Calculated properties

Zr<sub>4</sub>AcLa<sub>3</sub>O<sub>14</sub> (space group R-3m)
functional: DFT (r2SCAN)
electrons per atom (filled shells, Ac 5f): 0.4
band centre from the valence band top (filled shells, Ac 5f): -1.57 eV
electrons per atom (filled shells, Zr 4d): 1.7
band centre from the valence band top (filled shells, Zr 4d): -2.60 eV
electrons per atom (filled shells, O 2p): 4.9
band centre from the valence band top (filled shells, O 2p): -1.62 eV

IrMgLaGe<sub>2</sub> (space group I-4m2)
functional: DFT (r2SCAN)
electrons per atom (filled shells, La 5d): 2.3
band centre from the Fermi level (filled shells, La 5d): -2.35 eV
electrons per atom (filled shells, La 4f): 0.2
band centre from the Fermi level (filled shells, La 4f): -1.77 eV
electrons per atom (filled shells, Ir 5d): 8.2
band centre from the Fermi level (filled shells, Ir 5d): -2.38 eV

Pd<sub>3</sub>NiTiHf<sub>2</sub>As<sub>4</sub> (space group Pm)
functional: DFT (r2SCAN)
electrons per atom (filled shells, Pd 4d): 9.2
band centre from the Fermi level (filled shells, Pd 4d): -3.78 eV
electrons per atom (filled shells, As 4s): 1.5
band centre from the Fermi level (filled shells, As 4s): -12.13 eV
electrons per atom (filled shells, As 4p): 3.8
band centre from the Fermi level (filled shells, As 4p): -4.27 eV

Y<sub>5</sub>Si<sub>2</sub>Bi<sub>2</sub> (space group Cmce)
functional: r2SCAN+rVV10
electrons per atom (filled shells, Y 4d): 2.0
band centre from the Fermi level (filled shells, Y 4d): -2.39 eV
electrons per atom (filled shells, Si 3p): 3.1
band centre from the Fermi level (filled shells, Si 3p): -2.43 eV
electrons per atom (filled shells, Bi 6s): 1.6
band centre from the Fermi level (filled shells, Bi 6s): -11.31 eV